crystal	space group	theory	result
YAlS$_{3}$	No. 62	r2SCAN shifted to the HSE06 gap	refractive index extrapolated to infinite wavelength 2.57; electronic part of the relative permittivity (ε$_{el}$) 6.63; refractive index at 589 nm 2.71; optical anisotropy Δn in the long-wavelength limit 0.042; birefringence value (Δn) at λ = 589 nm 0.051; V-number 16
MgPb$_{2}$SnSe$_{4}$	No. 12	DFT-HSE06	calculated lowest direct bandgap 0.875 eV